Simulation summary

formula & space group & system & theory & remark & result \\
\hline
CsCoRu2O8 & R-3 & - & HSE & - & computed band gap 0.00 eV \\
scandium indium sulfide ScInS2 & R3m & - & r²SCAN & - & formation energy -1.50 eV per atom \\
GdScO3 (001)/InSb (110) interface & - & - & r²SCAN+rVV10 with HSE06 band edges & 4f levels left out & valence offset (film less substrate) -2.95 eV; conduction offset (film less substrate) 3.25 eV \\
antifluorite beryllium carbide & - & Li at an interstitial site & HSE & - & transition level above valence band (+1/0) 1.89 eV; transition level below conduction band (+1/0) 0.02 eV \\
intermetallic TiCo & Pm-3m & substitutional Ge impurity at the Co site, substitution level 1/16 & r²SCAN & - & density of states within about 0.4 eV of the Fermi level 0.678 states/eV per atom; spin polarisation near the Fermi level 63.69 %; net spin moment of the cell 14.85 μB; largest spin moment on one atom 1.378 μB \\
lithium uranium zirconium sulfide Li2UZr2S6 & C2/m & - & r²SCAN & - & field gradient Vzz (Li) 0.03 ×10²¹ V/m²; field gradient Vzz (Zr) -1.28 ×10²¹ V/m²; field gradient's asymmetry (Zr) 0.96; quadrupole coupling size (Zr) 5.45 MHz; highest NQR line (Zr) 1.45 MHz \\
amorphous InGeSe (atomic ratio In:Ge:Se = 11:26:63) & - & - & r²SCAN with HSE06's shift & a learned potential made the glass; this method failed a lab check: Tauc gap, between like materials & computed Tauc gap 1.48 eV \\
Sr4PbSe5 & I4/m & - & r²SCAN+SOC & - & valence spin splitting 0.00 meV; valence spin splitting coefficient α 0.00 eV Å; conduction spin splitting 0.00 meV; conduction spin splitting coefficient α 0.00 eV Å \\
Bi2CN2O2 & P-3m1 & under biaxial strain of +1.2% in the (10-10) plane & r²SCAN & - & volume 15.8 Å³ per atom \\
intermetallic Co3NiRu4 & Im-3m & lattice fixed to that of Co3NiMn4 & r²SCAN & - & net magnetic moment 0.96 μB per atom \\
sodium thallium tungsten fluoride NaTl2WF6 & C2/m & - & r²SCAN+U & - & magnetisation 0.22 T \\
titanium telluride Ti3Te4 & P6_3/m & lattice fixed to that of Sb3Te4 & GGA-PBEsol & - & computed band gap 0.00 eV \\
intermetallic HfFeIrAl & F-43m & 300 K & r²SCAN & - & frequency below which heat is carried (50%) 82 cm-1; frequency below which heat is carried (90%) 137 cm-1 \\
Ti3GaCN & P-3m1 & - & r²SCAN & - & field gradient Vzz (Ga) -15.1 ×10²¹ V/m²; field gradient's asymmetry (Ga) 0.00; quadrupole coupling size (Ga) 62.3 MHz; highest NQR line (Ga) 31.2 MHz; field gradient Vzz (C) 0.48 ×10²¹ V/m²; field gradient's asymmetry (C) 0.00 \\
intermetallic YMgIn & P-62m & - & r²SCAN & - & electron phonon coupling lambda 0.08; three lowest branches share of lambda 20 %; superconducting temperature 0.00 K; superconducting temperature anisotropic 0.00 K; Sommerfeld coefficient with phonon enhancement 0.96 mJ/(K² mol of formula units); states of both spins at Fermi level 0.13 per eV per atom \\
Na3Tl(TeO3)2 & P-3 & - & r²SCAN shifted to the HSE06 gap & - & onset of direct absorption at 1 per μm 3.81 eV; computed onset above band gap 0.14 eV; onset of direct absorption at 10 per μm 4.20 eV; direct absorption at 589 nm 0.00 per μm; efficiency of an ideal solar cell 0.5 μm thick by direct absorption 0.2 % \\